First-principles data

We ran DFT-r2SCAN on Ag4Ge in P4/nbm (remark: doubtful: two programs disagree under PBEsol) and found that its unit cell volume (Z = 2) is 181.9 Å³ and its volume per atom is 18.19 Å³. We ran DFT (LDA) on BiInS3 in Cm and found that its unit-cell volume is 227.9 Å³ and its number of atoms in the cell is 10. We ran DFT-PBEsol on PtAgCuNi in Pmmm and found that its conventional cell volume is 53.14 Å³ and its number of formula units Z is 1. When NbV2 in P6_3/mmc is calculated with DFT-r2SCAN, the conventional cell volume is 180.8 Å³, the number of atoms in the cell is 12 and the volume per atom is 15.07 Å³.